- Mg₂RhAl in P4mm: DFT-r2SCAN average volume per atom 17 Å³ per atom
- Sr₂La₆Cu₇FeO₂₀ in Pm: r2SCAN+U bulk modulus of elasticity 147 GPa
- La2Ir2In in P4/mbm: DFT-r2SCAN bare intraband plasma frequency ħω_p 3.11 eV, minimum unscreened plasma energy over polarizations 2.72 eV, ħω of the lowest plasmon 12.89 eV, LSPR quality factor −ε′/ε″ (λ = 633 nm) 0.12, solar absorptance at zero transmittance 40 %, daylight transmission at 10 nm thickness 21 %
- Ruddlesden-Popper dicalcium manganate in I4₁/acd: r2SCAN+U average volume per atom 12 Å³ per atom
- Ag₂SnSiTe₄ (110) surface in Fmm2, top layer Te, then Te and Ag₂SnSi: r2SCAN+rVV10 mean tensile surface stress (τ11 + τ22)/2 0.3 N/m
- Ba₂RhPdGa₆ in R-3m: DFT-r2SCAN density of electronic states at εF 0.35 per eV per atom
- MgCu₆Si₂ in P4/mmm: DFT-r2SCAN enthalpy of formation 0.0 eV atom⁻¹
- Hf₂CoRhAs₂ in Pm: DFT-r2SCAN CBM effective mass 2.20 m_e